compound; space group; system; theory; remark; result
Ba4PtAg; P4/mmm; -; r2SCAN; -; "⟨q_Bader⟩(Ba) 0.97 e; ⟨q_Bader⟩(Pt) -2.14 e; ⟨q_Bader⟩(Ag) -1.74 e"
Fm-3m LiBr(100)/I4/mcm Ba3TiS5(001) junction; -; -; r²SCAN+rVV10; -; "work of separation 0.421 J/m²; minimum distance across the interface d_min 2.24 Å; interfacial dipole shift 0.343 eV"
K2LiTl3I6; C2/m; -; r²SCAN+rVV10; -; formation energy from the elements -1.1 eV/atom
ScRuRhIn; Pmmm; -; r2SCAN; -; "unscreened Drude plasma energy 4.66 eV; minimum Drude plasma frequency over polarization directions 4.55 eV; lowest plasmon frequency 12.54 eV; α_s (opaque sample) 48 %; visible light transmission (VLT) through a 10 nm film 27 %; energy width ΔE of the hyperbolic window 0.00 eV"
Al6As5Sb; R3; neutral Sb interstitial, 48-atom cell; r2SCAN; -; "M_tot per cell 1 μB; max. atomic spin moment m_s 0.190 μB"
SrCaZnSbP; Cmc21; -; r²SCAN + SOC; The undoped crystal's own electrons and holes change the coefficient by 10 μV/K or more up to 10¹⁸ per cm³ at 600 K and up to 10¹⁹ at 900 K, and the second set's often at heavier doping and lower temperature too. Those values hang on the gap, and on giving electrons and holes the same relaxation time. r2SCAN usually makes a gap too narrow. HSE06 gives these bands a gap of 0.61 eV; "intrinsic conductivity per unit relaxation time (σ/τ) at room temperature 0.0031 ×10¹⁸ per Ω m s; intrinsic conductivity per unit relaxation time (σ/τ) at T = 600 K 0.19 ×10¹⁸ per Ω m s; intrinsic conductivity per unit relaxation time (σ/τ) at T = 900 K 0.91 ×10¹⁸ per Ω m s"
NiRh2; Cmcm; -; r2SCAN; -; mean atomic volume 13 A^3/atom
BaB2S4; R-3c; -; r²SCAN + SOC; -; "valence-band spin-splitting energy 0.00 meV; linear-in-k valence-band spin-splitting parameter 0.00 eV Å; conduction-electron spin splitting 0.00 meV; CB spin-splitting coefficient α 0.00 eV Å"
LaMg9Pd3; C2/m; -; r2SCAN; -; "EFG tensor eigenvalue V_zz for La 6.73 ×10²¹ V/m²; EFG asymmetry parameter η at the La site 0.06; absolute value of eQV_zz/h at the lanthanum nucleus 33.5 MHz; highest nuclear quadrupole resonance frequency of lanthanum 7.18 MHz"
PbPtO4; I41md; -; r2SCAN; -; mean atomic volume 12 A^3/atom
CaBi2InO6; R3; -; r2SCAN; -; "VB effective density of states at room temperature 1.1e+20 cm⁻³; E(VB) − E(VB−1) in the spin channel of the valence-band maximum 0.87 eV; absolute energy difference between the majority- and minority-spin VBMs 0.45 eV"
Au12Zn5Al2; C2/m; -; r2SCAN; -; "mean Au Bader volume 20.7 Å3; mean Zn Bader volume 11.8 Å3; mean Al Bader volume 6.6 Å3"
CsCuF3; I4/mcm; -; r²SCAN+U; -; "E_above_hull 4 meV/atom; ρ 5.19 g/cm³"
AgGaSe2O8; C2/m; -3% isotropic strain within the (001) plane; r2SCAN; -; mean atomic volume 13 A^3/atom
Hf2ZrN4; Cmcm; -; r2SCAN; -; "E_above_hull 0.0 meV/atom; cohesive energy 7.22 eV/atom; ρ 9.99 g/cm³; formation energy per atom including spin-orbit coupling -1.855 eV/atom"
Fe2TaGa; Fm-3m; -; r²SCAN + SOC; -; local orbital moment on Fe for spin quantisation along the c axis 0.075 μB
AgCd2CoF8; Cmmm; -; r²SCAN+U; -; "4d orbital population per Ag atom (occupied states) 9.5; E_F-referenced center of mass of the occupied Ag 4d partial DOS -2.29 eV; 4d orbital population per Cd atom (occupied states) 9.9; E_F-referenced center of mass of the occupied Cd 4d partial DOS -6.68 eV; 3d orbital population per Co atom (occupied states) 6.9; E_F-referenced center of mass of the occupied Co 3d partial DOS -3.55 eV"
In2S2Te; R3m; -; LDA; without LO-TO splitting; highest optical phonon frequency at Γ 267 1/cm
Rb3Ba5TiNb3O15(O2); P1; -; r2SCAN; -; magnetization M 0.0 μB/atom
AgZn2BO4; I-42m; -; HSE06; -; "calculated direct band gap 3.11 eV; calculated SOC-corrected band gap 2.10 eV"
Ta2Co6C; Fm-3m; -; r²SCAN, with independent particles; -; "k (film, λ = 365 nm) 3.31; film refractive index at 365 nm 2.68"
Pd8Bi4S; Pmm2; -; r2SCAN; -; "interband imaginary permittivity ε″ at 3 eV 13; interband imaginary permittivity ε″ at 5 eV 6.6"
In4Al3P6Sb; Cm; shear strain of +4.5% between the [001] and [010] directions; PBEsol; -; lowest optical phonon frequency at Γ (imaginary shown as negative) 50.52 1/cm
La2CoIr4As3; P-4m2; -; r²SCAN + SOC; -; "local orbital moment on Co for spin quantisation along the c axis 0.064 μB; orbital moment μ_L of Co for spins parallel to the a axis 0.068 μB"